Co1 Sn1 U1 [P-62m, #189] by r²SCAN -> magnitude of the U spin magnetic moment with spin-orbit coupling 2.07 μB, spin contribution to the total magnetic moment with SOC 2.04 μB per formula unit
Br2 Pu1 S2 [C2/m, #12] by r2SCAN+rVV10 -> magnitude of the Pu spin magnetic moment with spin-orbit coupling 3.94 μB
Ni1 O6 Re1 Sr2 [I4/m, #87] by r2SCAN+U -> magnitude of the Ni spin magnetic moment with spin-orbit coupling 1.72 μB, magnitude of the Re spin magnetic moment with spin-orbit coupling 0.45 μB, spin contribution to the total magnetic moment with SOC 2.94 μB per formula unit
Hf1 Li1 Pu1 S4 [Imma, #74] by r²SCAN -> magnitude of the Pu spin magnetic moment with spin-orbit coupling 4.49 μB, spin contribution to the total magnetic moment with SOC 4.85 μB per formula unit